DFT results

Within r2SCAN, UCoAs₂ in #129 is found to have an optical dielectric constant (real part, 633 nm) of 2.0 and an optical dielectric constant (imaginary part, 633 nm) of 20.
Er6Ni2Sn in Immm was studied in r2SCAN, where its optical dielectric constant (real part, 633 nm) equals -2.1 and its optical dielectric constant (imaginary part, 633 nm) equals 19.
Ta2Nb4W in P-1 was studied in r2SCAN, where its optical dielectric constant (real part, 633 nm) equals -1.7 and its optical dielectric constant (imaginary part, 633 nm) equals 18.
Within r2SCAN, AgInSn in #1 is found to have an optical dielectric constant (real part, 633 nm) of -23 and an optical dielectric constant (imaginary part, 633 nm) of 27.
Within r2SCAN, TaPtSi in #189 is found to have an optical dielectric constant (real part, 633 nm) of 4.9 and an optical dielectric constant (imaginary part, 633 nm) of 16.
Mn₅Fe₃ in #65 was studied in r2SCAN, where its optical dielectric constant (real part, 633 nm) equals -1.6 and its optical dielectric constant (imaginary part, 633 nm) equals 33.
CaYPd₆ in #123 was studied in r2SCAN, where its optical dielectric constant (real part, 633 nm) equals 6.0 and its optical dielectric constant (imaginary part, 633 nm) equals 14.
Within r2SCAN+rVV10, AcPdSb in #194 is found to have an optical dielectric constant (real part, 633 nm) of 5.1 and an optical dielectric constant (imaginary part, 633 nm) of 20.